First-principles data

When CeSn3 (Pm-3m, no. 221) is calculated with PBE+D3, the volume of the conventional unit cell is 100.8 Å³ and the number of atoms in the cell is 4.
We ran WC on Sr2Mg2SiGe (Pmc2_1, no. 26) and found that its volume of the conventional unit cell is 302.3 Å³ and its number of atoms in the cell is 12.
When CsLiZnTe2 (I-4m2) is calculated with PBEsol, the volume of the conventional unit cell is 300.8 Å³ and the number of atoms in the cell is 10.
When CuAl5 (P4/mmm) is calculated with r2SCAN, the volume of the conventional unit cell (6 atoms) is 90.24 Å³ and the volume per atom is 15.04 Å³.
We ran r2SCAN+rVV10 on YMoBO6 (P21) and found that its volume of the conventional unit cell (Z = 2) is 207.7 Å³ and its volume per atom is 11.54 Å³.
We ran r2SCAN+rVV10 on La4CoBi2 (I4/mmm, no. 139) and found that its volume of the conventional unit cell (Z = 2) is 443.5 Å³.
We ran PBEsol on Mg2Zn2Se3Te (Pm, no. 6) and found that its volume of the conventional unit cell (8 atoms) is 205.5 Å³.
We ran r2SCANh on SrMg28CdZn2O32 (I4/mmm, no. 139) and found that its volume of the conventional unit cell (128 atoms) is 1240 Å³.
When NbMoCuAl5 (Pmm2, no. 25) is calculated with MACE-MPA-0 (machine-learned potential), the volume of the conventional unit cell is 119.4 Å³ and the number of formula units Z is 1.
When CaH2F4 (Fddd, no. 70) is calculated with r2SCAN, the volume of the conventional unit cell (56 atoms) is 589.4 Å³ and the volume per atom is 10.53 Å³.
We ran r2SCAN+rVV10 on NaCu2S2 (P-3m1, no. 164) and found that its volume of the conventional unit cell is 83.45 Å³ and its number of atoms in the cell is 5.
When (NH4)2MnCl6 (I4/m, no. 87) is calculated with r2SCAN+rVV10, the volume of the conventional unit cell (34 atoms) is 451.2 Å³.
We ran PBE on CuPt-ordered Ga2PAs (R3m, no. 160) and found that its volume of the conventional unit cell (hexagonal axes) is 267.0 Å³ and its number of atoms in the cell is 12.
We ran PBEsol on Hf2TiCN2 (I4/mmm, no. 139) and found that its volume of the conventional unit cell is 132.0 Å³, its number of atoms in the cell is 12 and its volume per atom is 11.00 Å³.
When NaCaLuH6 (P-6) is calculated with PET-OMat-S+D3(BJ) (machine-learned potential), the volume of the conventional unit cell (Z = 1) is 93.55 Å³ and the volume per atom is 10.39 Å³.
When In3P2As (I-4m2, no. 119) is calculated with PBE, the volume of the conventional unit cell is 327.3 Å³ and the number of formula units Z is 2.
When BaZnGe (P6_3/mmc, no. 194) is calculated with r2SCAN, the volume of the conventional unit cell is 166.9 Å³, the number of atoms in the cell is 6 and the volume per atom is 27.82 Å³.
We ran r2SCAN+rVV10 on PdSi4Se8 (P-4, no. 81) and found that its volume of the conventional unit cell is 311.2 Å³ and its number of formula units Z is 1.
We ran PBEsol on BaLiBiTe3 (P21/m) and found that its volume of the conventional unit cell (Z = 2) is 401.4 Å³.
When Al3PAs2 (Cm, no. 8) is calculated with PBE, the volume of the conventional unit cell is 271.1 Å³ and the number of atoms in the cell is 12.
We ran r2SCAN+U on Co3(P2O7)2 (P2_1/c, no. 14) and found that its volume of the conventional unit cell is 488.5 Å³, its number of atoms in the cell is 42 and its volume per atom is 11.63 Å³.
When SrTiNiAs2 (I-4m2, no. 119) is calculated with PET-OMat-S (machine-learned potential), the volume of the conventional unit cell is 204.8 Å³ and the number of atoms in the cell is 10.
We ran PBE on Co4Cu7Si (P-43m, no. 215) and found that its volume of the conventional unit cell (Z = 1) is 165.4 Å³.
When Sr2FeVO6 (P4/mmm) is calculated with r2SCAN+U, the volume of the conventional unit cell is 116.5 Å³, the number of formula units Z is 1 and the volume per atom is 11.65 Å³.